First-principles data

crystal	symmetry	functional	remark	result
Dy$_{5}$Se$_{7}$	C2/m	r2SCAN+rVV10	4f moments left out	total magnetic moment 0.00 μB per formula unit
TlFeO₃	R3c	r2SCAN+U	-	net moment 0.00 μB/formula unit
PrHg4Cd2	I4/mmm	r2SCAN	4f moments left out	magnetic moment 0.00 μB per formula unit
polonium dioxide	Fm-3m	HSE06	-	net magnetic moment 0.00 μB/formula unit
Sr$_{2}$Pb$_{3}$O$_{8}$	C2/m	r2SCAN	-	total magnetic moment 0.00 μB/formula unit
Eu$_{2}$MgMoO$_{6}$	C2/m	r2SCAN	-	total magnetic moment 14.0 μB/formula unit
Sc2NbCo5Si2	P4/mbm	r2SCAN	-	total spin moment 3.44 μB/formula unit
Sr$_{2}$CuF$_{8}$	P-1	r2SCAN	-	magnetic moment 1.00 μB/formula unit